{"compound": "Sr2BaPbS4", "space_group": "P2/m, No. 10", "method": "PET-OMAD-S (machine-learned potential)", "volume of the unit cell [Å³]": 222.4, "number of formula units Z": 1}
{"compound": "cuprous iodide", "space_group": "P4/nmm, No. 129", "method": "r2SCAN+D4", "unit cell volume [Å³]": 106.1, "number of atoms in the cell": 4}
{"compound": "NaMgAs", "space_group": "P4/nmm", "method": "PBE", "unit-cell volume [Å³]": 140.1, "number of formula units Z": 2, "volume per atom [Å³]": 23.36}
{"compound": "Rb2CuPo2", "space_group": "Ibam", "method": "PET-MAD-S 1.6 (machine-learned potential)", "unit cell volume [Å³]": 792.5, "number of atoms in the cell": 20}
{"compound": "Zr2PTe", "space_group": "R3m, No. 160", "method": "r2SCAN", "volume of the conventional unit cell (hexagonal axes, Z = 3) [Å³]": 258.6}
{"compound": "TlCa2AsTe4", "space_group": "Cm, No. 8", "method": "r2SCAN", "unit cell volume (16 atoms) [Å³]": 515.8, "volume per atom [Å³]": 32.24}
{"compound": "CdZnSn4O10", "space_group": "Amm2, No. 38", "method": "PBEsol", "conventional cell volume (32 atoms) [Å³]": 438.6, "volume per atom [Å³]": 13.71}
{"compound": "BaYZnAg3", "space_group": "Cc", "method": "PET-OMat-S (machine-learned potential)", "unit cell volume [Å³]": 618.9, "number of formula units Z": 4}
{"compound": "Ca3In4O9", "space_group": "Cmm2, No. 35", "method": "HSE06", "volume of the conventional unit cell [Å³]": 1562, "number of atoms in the cell": 96, "volume per atom [Å³]": 16.27}
{"compound": "Fr2K3Cl5", "space_group": "C2/m, No. 12", "method": "HSE06", "conventional cell volume [Å³]": 763.3, "number of formula units Z": 2}
{"compound": "Na2TaNbO6", "space_group": "C2, No. 5", "method": "MACE-MPA-0 (machine-learned potential)", "unit cell volume [Å³]": 282.0, "number of formula units Z": 2}
{"compound": "CsMgAgS2", "space_group": "Cmme, No. 67", "method": "MACE-MPA-0+D3(BJ) (machine-learned potential)", "volume of the conventional unit cell [Å³]": 540.1, "number of formula units Z": 4}
{"compound": "FeCo4Pt", "space_group": "Amm2, No. 38", "method": "EAM (force field)", "unit cell volume [Å³]": 139.3, "number of formula units Z": 2, "volume per atom [Å³]": 11.61}
{"compound": "NbCo", "space_group": "P4/mmm, No. 123", "method": "PBEsol", "unit cell volume [Å³]": 27.18, "number of atoms in the cell": 2}
{"compound": "CsHgCl3", "space_group": "P4/mbm, No. 127", "method": "r2SCAN+rVV10", "volume of the conventional unit cell (10 atoms) [Å³]": 301.0, "volume per atom [Å³]": 30.10}
{"compound": "Ca4Zr4S7O5", "space_group": "P1, No. 1", "method": "SevenNet-l3i5 (machine-learned potential)", "volume of the conventional unit cell (20 atoms) [Å³]": 394.7}